DFT results

- LaS2 [Pnma], S vacancy, site 4c at 0.39 0.25 0.14: r2SCAN with HSE06 band edges (2+/0) defect level above the top of the valence band 0.33 eV, (2+/0) defect level below the bottom of the conduction band 0.97 eV
- amorphous HfAl2O5, Se on O's site, mean over sites: r²SCAN (remark: the same calculation in HSE06 failed its lab check; a learned potential made the glass) (2+/1+) defect level above the top of the valence band 1.48 eV, (1+/0) defect level above the top of the valence band 1.34 eV, (0/1−) defect level above the top of the valence band 4.15 eV, (2+/0) defect level above the top of the valence band 1.41 eV
- calcium ferrite-type SrSc2O4, O-site vacancy, on the 4c site with fractional coordinates (0.07, 0.25, 0.57): r2SCAN with HSE06 band edges (remark: further charges may be stable) (2+/1+) defect level above the top of the valence band 3.06 eV, (2+/1+) defect level below the bottom of the conduction band 2.09 eV, (1+/0) defect level above the top of the valence band 4.07 eV, (1+/0) defect level below the bottom of the conduction band 1.08 eV
- Cd3ZnS4 [P-43m], Mn-for-Zn substitution: r2SCAN with HSE06 band edges (1+/0) defect level above the top of the valence band 0.20 eV, (1+/0) defect level below the bottom of the conduction band 2.13 eV
- Zn2SnSiAs4 [I-4], interstitial H: HSE06 (1+/1−) defect level above the top of the valence band 0.90 eV, (1+/1−) defect level below the bottom of the conduction band 0.47 eV
- Ca3Ga2P4 [C2/c], Cr-for-Ga substitution: r2SCAN with HSE06 band edges (1+/0) defect level above the top of the valence band 0.27 eV, (1+/0) defect level below the bottom of the conduction band 1.41 eV, (0/1−) defect level above the top of the valence band 0.65 eV, (0/1−) defect level below the bottom of the conduction band 1.03 eV, (1−/2−) defect level above the top of the valence band 1.21 eV, (1−/2−) defect level below the bottom of the conduction band 0.48 eV
- M'-YTaO4 [P2/c], Mg on Y's site: HSE06 (3+/2+) defect level above the top of the valence band 0.51 eV, (3+/2+) defect level below the bottom of the conduction band 5.16 eV
- Be2Si2AsP3 [C2], Al-for-Si substitution: r2SCAN with HSE06 band edges (0/1−) defect level above the top of the valence band 0.06 eV, (0/1−) defect level below the bottom of the conduction band 1.62 eV